DFT results

At the GGA-PBEsol level, Nb6CoCu in Pm-3 shows a conventional cell volume of 127.8 Å³, a number of formula units Z of 1 and a volume per atom of 15.97 Å³.
According to GGA-PBEsol, Ba6Pb2Bi in I4mm has a unit cell volume (Z = 2) of 811.1 Å³.
At the r2SCAN+D4 level, Ra5Hg3Sb in I4/mmm shows a unit cell volume (36 atoms) of 1521 Å³.
According to r2SCAN meta-GGA, MgAgF3 in R-3 has a volume of the unit cell (hexagonal axes, Z = 6) of 400.0 Å³ and a volume per atom of 13.33 Å³.
According to HISS, WPt2Ni in I4/mmm has a unit cell volume (8 atoms) of 109.9 Å³ and a volume per atom of 13.74 Å³.
At the rVV10 level, C28Cl14O6 in P21/c shows a volume of the conventional unit cell of 1521 Å³, a number of atoms in the cell of 96 and a volume per atom of 15.84 Å³.
At the MACE-MPA-0 (machine-learned potential) level, AgCo4MnTe5Se3 in Cm shows a unit-cell volume of 600.3 Å³ and a number of formula units Z of 2.
At the RPBE+D3 level, BiSbSeTe2 in R3m shows a unit cell volume (hexagonal axes, Z = 3) of 483.8 Å³.
At the SevenNet-l3i5 (machine-learned potential) level, Fe8Al3 in R-3m shows a unit cell volume (hexagonal axes) of 396.6 Å³, a number of atoms in the cell of 33 and a volume per atom of 12.02 Å³.
At the PET-MAD-S 1.6 (machine-learned potential) level, ordered Si0.5Ge0.5 in Pm shows a unit cell volume of 342.4 Å³ and a number of atoms in the cell of 16.
At the GGA-PBEsol level, MgZnSe2 in Pna21 shows a unit cell volume of 387.8 Å³, a number of formula units Z of 4 and a volume per atom of 24.24 Å³.
According to r2SCAN meta-GGA, TlAgW2O8 in P2 has a conventional cell volume (12 atoms) of 154.8 Å³.
According to PET-MAD-S 1.6 (machine-learned potential), SrSnO3 (strontium stannate) in Imma has a unit cell volume (20 atoms) of 265.4 Å³.
At the r2SCAN+rVV10 level, SnRu6Mo12Se24 in P-1 shows a unit-cell volume (Z = 1) of 905.6 Å³.
At the r2SCAN meta-GGA level, RaBaCu4As4 in P4/mmm shows a volume of the unit cell (10 atoms) of 212.6 Å³.
According to PET-MAD-S 1.6 (machine-learned potential), TaWN2 in P3m1 has a conventional cell volume of 98.96 Å³ and a number of formula units Z of 2.